{"compound": "MgB₂N₂", "space_group": "R3̄m", "method": "a learned potential, on a structure that the potential relaxed and DFT didn't", "equilibrium volume V_0 from ML force field relaxation only (no DFT relaxation) [A^3/atom]": 7.17, "MLIP formation energy (MLIP-relaxed structure, no DFT relaxation) [eV per atom]": -0.701, "MLP-predicted formation energy with respect to competing phases for a structure relaxed by the MLP only, without DFT [meV/atom]": 364}
{"compound": "HfRh₃In₂", "space_group": "Cmmm", "method": "a learned potential, on a structure that the potential relaxed and DFT didn't", "equilibrium volume V_0 from ML force field relaxation only (no DFT relaxation) [A^3/atom]": 16.35, "MLIP formation energy (MLIP-relaxed structure, no DFT relaxation) [eV per atom]": -0.751, "MLP-predicted formation energy with respect to competing phases for a structure relaxed by the MLP only, without DFT [meV/atom]": 16}
{"compound": "Li₂Rh₂H₃", "space_group": "Cmmm", "method": "a learned potential, on a structure that the potential relaxed and DFT didn't", "equilibrium volume V_0 from ML force field relaxation only (no DFT relaxation) [A^3/atom]": 8.01, "MLIP formation energy (MLIP-relaxed structure, no DFT relaxation) [eV per atom]": -0.235, "MLP-predicted formation energy with respect to competing phases for a structure relaxed by the MLP only, without DFT [meV/atom]": 116}
{"compound": "Hf₃IrPt₂Ge₃", "space_group": "P3m1", "method": "a learned potential, on a structure that the potential relaxed and DFT didn't", "equilibrium volume V_0 from ML force field relaxation only (no DFT relaxation) [A^3/atom]": 18.97, "MLIP formation energy (MLIP-relaxed structure, no DFT relaxation) [eV per atom]": -0.933, "MLP-predicted formation energy with respect to competing phases for a structure relaxed by the MLP only, without DFT [meV/atom]": 51}